DFT (r2SCAN) predicts that Nb$_5$Ga (Cmmm) (remark: metallic, and in good metals electrons carry most of the heat) has a B/G of 3.16, a speed of sound (longitudinal) of 5.36 km/s, a transverse speed of sound of 2.53 km/s, an average sound speed v$_{avg}$ of 2.85 km/s, a Θ$_D$ of 326 K and a minimum lattice thermal conductivity of 0.86 W/(m K). DFT (r2SCAN) predicts that HfNi4Al (F-43m) (remark: metallic, and in good metals electrons carry most of the heat) has a B/G of 2.44, a speed of sound (longitudinal) of 5.60 km/s, a transverse speed of sound of 2.88 km/s, an average sound speed v$_{avg}$ of 3.23 km/s, a Θ$_D$ of 413 K and a minimum lattice thermal conductivity of 1.2 W/(m K). DFT (r2SCAN) predicts that LiBeN (P2$_1$/c) has a B/G of 1.40, a speed of sound (longitudinal) of 9.90 km/s, a transverse speed of sound of 5.98 km/s, an average sound speed v$_{avg}$ of 6.61 km/s, a Θ$_D$ of 969 K and a minimum lattice thermal conductivity of 2.9 W/(m K). DFT (r2SCAN) gives Fe$_2$Pd$_2$Au (C2/m) (remark: metallic, and in good metals electrons carry most of the heat) a B/G of 3.55, a speed of sound (longitudinal) of 4.43 km/s, a transverse speed of sound of 2.00 km/s, an average sound speed v$_{avg}$ of 2.26 km/s, a Θ$_D$ of 275 K and a minimum lattice thermal conductivity of 0.79 W/(m K). DFT (r2SCAN) gives VRhAs (Pnma) a B/G of 1.96, a speed of sound (longitudinal) of 5.77 km/s, a transverse speed of sound of 3.18 km/s, an average sound speed v$_{avg}$ of 3.54 km/s, a Θ$_D$ of 431 K and a minimum lattice thermal conductivity of 1.1 W/(m K). DFT (r2SCAN) predicts that BaZnGe (P6$_3$/mmc) (remark: metallic, and in good metals electrons carry most of the heat) has a B/G of 1.40, a speed of sound (longitudinal) of 4.00 km/s, a transverse speed of sound of 2.42 km/s, an average sound speed v$_{avg}$ of 2.68 km/s, a Θ$_D$ of 264 K and a minimum lattice thermal conductivity of 0.54 W/(m K). DFT (r2SCAN) gives Y$_2$Rh$_3$Pt (R-3m) (remark: metallic, and in good metals electrons carry most of the heat) a B/G of 2.50, a speed of sound (longitudinal) of 4.97 km/s, a transverse speed of sound of 2.54 km/s, an average sound speed v$_{avg}$ of 2.84 km/s, a Θ$_D$ of 324 K and a minimum lattice thermal conductivity of 0.82 W/(m K). r²SCAN+rVV10 predicts that CdSnSbP (I2$_1$2$_1$2$_1$) has a B/G of 2.26, a speed of sound (longitudinal) of 3.96 km/s, a transverse speed of sound of 2.09 km/s, an average sound speed v$_{avg}$ of 2.34 km/s, a Θ$_D$ of 225 K and a minimum lattice thermal conductivity of 0.47 W/(m K). DFT (r2SCAN) gives scandium dodecaboride (Fm-3m) (remark: metallic, and in good metals electrons carry most of the heat) a B/G of 1.11, a speed of sound (longitudinal) of 13.1 km/s, a transverse speed of sound of 8.39 km/s, an average sound speed v$_{avg}$ of 9.22 km/s, a Θ$_D$ of 1385 K and a minimum lattice thermal conductivity of 4.2 W/(m K). r²SCAN+rVV10 predicts that La$_3$AuSnSe$_7$ (P6$_3$) has a B/G of 1.98, a speed of sound (longitudinal) of 3.77 km/s, a transverse speed of sound of 2.07 km/s, an average sound speed v$_{avg}$ of 2.31 km/s, a Θ$_D$ of 230 K and a minimum lattice thermal conductivity of 0.50 W/(m K). DFT (r2SCAN) predicts that TiZn$_2$Al$_5$ (C2/m) (remark: metallic, and in good metals electrons carry most of the heat) has a B/G of 1.80, a speed of sound (longitudinal) of 5.86 km/s, a transverse speed of sound of 3.31 km/s, an average sound speed v$_{avg}$ of 3.68 km/s, a Θ$_D$ of 437 K and a minimum lattice thermal conductivity of 1.1 W/(m K). r²SCAN+rVV10 predicts that BiSiSe3 (R-3) has a B/G of 1.91, a speed of sound (longitudinal) of 2.86 km/s, a transverse speed of sound of 1.59 km/s, an average sound speed v$_{avg}$ of 1.77 km/s, a Θ$_D$ of 175 K and a minimum lattice thermal conductivity of 0.37 W/(m K). r²SCAN+U predicts that La2NiO4 (P42/ncm) has a B/G of 2.50, a speed of sound (longitudinal) of 5.49 km/s, a transverse speed of sound of 2.81 km/s, an average sound speed v$_{avg}$ of 3.14 km/s, a Θ$_D$ of 391 K and a minimum lattice thermal conductivity of 1.1 W/(m K). DFT (r2SCAN) predicts that BaPtZn2 (R3m) (remark: metallic, and in good metals electrons carry most of the heat) has a B/G of 3.01, a speed of sound (longitudinal) of 3.28 km/s, a transverse speed of sound of 1.58 km/s, an average sound speed v$_{avg}$ of 1.77 km/s, a Θ$_D$ of 182 K and a minimum lattice thermal conductivity of 0.43 W/(m K). DFT (r2SCAN) gives Cs$_3$(B$_{12}$H$_{12}$)I (R-3m) a B/G of 1.62, a speed of sound (longitudinal) of 2.90 km/s, a transverse speed of sound of 1.69 km/s, an average sound speed v$_{avg}$ of 1.88 km/s, a Θ$_D$ of 230 K and a minimum lattice thermal conductivity of 0.60 W/(m K). r²SCAN+U predicts that MgNi$_2$O$_4$ (Cm) has a B/G of 2.71, a speed of sound (longitudinal) of 7.38 km/s, a transverse speed of sound of 3.67 km/s, an average sound speed v$_{avg}$ of 4.12 km/s, a Θ$_D$ of 570 K and a minimum lattice thermal conductivity of 1.8 W/(m K).